DFT results

[r2SCAN] NaLi5Sn4 (space group R3m): optical dielectric constant (real part, 633 nm) = 7.8, imaginary relative permittivity (2nk) at 633 nm = 14
[r2SCAN] La2NiRhSi4 (space group No. 38): mean net atomic charge of La from Bader analysis = 1.47 e, mean net atomic charge of Ni from Bader analysis = -0.33 e, mean net atomic charge of Rh from Bader analysis = -1.12 e, mean net atomic charge of Si from Bader analysis = -0.37 e
[r2SCAN] Ca3MgGa3 (space group Cmcm): absorption cross section per unit volume of a small sphere in water from 400 to 700 nm = 29 μm²/μm³, absorption cross section per unit volume of a small sphere in water from 700 to 1350 nm = 5.0 μm²/μm³
[r2SCAN+rVV10] glassy SiO2–Al2O3 (75 mol% SiO2, 25 mol% Al2O3) (remark: a learned potential made the glass): κ_min (Cahill-Pohl, 300 K) = 1.1 W m-1 K-1, Cahill-Pohl minimum thermal conductivity at high temperature = 1.3 W m-1 K-1, longitudinal sound speed cL = 6.08 km s⁻¹, shear wave velocity = 3.62 km s⁻¹
[HSE06] romarchite (tin(II) oxide), F-H pair (F(O)–H(i)): pair binding energy (EF at the VBM, energy cost of separating the pair) = -0.01 eV
[r2SCAN] Y8P3NSe3 (space group No. 166): volume = 23.7 Å³ per atom
[r2SCAN] Sc5P4Se (space group No. 87): bulk modulus B = 101 GPa
[r2SCAN] ZrNbSi (space group I4/mmm): DOS at EF = 0.45 per eV per atom